[r²SCAN] cadmium chlorapatite (Cd5(PO4)3Cl): unit cell volume = 535.1 Å³, number of atoms in the cell = 42
[MACE-MPA-0 (machine-learned potential)] BaCO3 [C2/m]: volume of the unit cell = 329.3 Å³, number of atoms in the cell = 20
[r2SCAN+U] sodium copper iron fluoride (NaCuFeF6) [Pc, monoclinic]: unit cell volume = 217.8 Å³, number of atoms in the cell = 18
[PBEsol] cadmium titanium tin oxide (Cd2TiSnO6) [R3, rhombohedral]: unit cell volume (hexagonal axes, 30 atoms) = 373.2 Å³